Simulation summary

rev-vdW-DF2 predicts that crocoite (PbCrO4) has an elastic constant C33 of 75.6 GPa, an elastic constant C44 of 25.3 GPa and an elastic constant C66 of 17.0 GPa. r2SCAN+D3 predicts that kagome CsTi3Bi5 has an elastic constant C33 of 27.2 GPa, an elastic constant C44 of 12.6 GPa and an elastic constant C66 of 25.6 GPa. GGA-PBEsol gives In2Al2PSb3 (R3m) an elastic constant C33 of 102.5 GPa, an elastic constant C44 of 22.00 GPa, a Poisson's ratio (Hill average) of 0.298, a Vickers hardness (empirical estimate) of 3.651 GPa, a longitudinal speed of sound in a polycrystal of 4.181 km/s and a transverse speed of sound in a polycrystal of 2.244 km/s. GGA-PBEsol gives W4TaN5 (P-6m2) an elastic constant C33 of 762.0 GPa, an elastic constant C44 of 135.3 GPa, a Poisson's ratio (Hill average) of 0.296, a longitudinal speed of sound in a polycrystal of 6.330 km/s, a transverse speed of sound in a polycrystal of 3.408 km/s and an elastic Debye temperature of 522.9 K.